First-principles data

GdSBr (P21/c, No. 14); HSE; theoretical smallest direct band-gap energy E_g,dir 3.59 eV
CaLa2Ru (R3m, No. 160); r²SCAN; cohesive energy 4.22 eV/atom; ρ 4.84 g/cc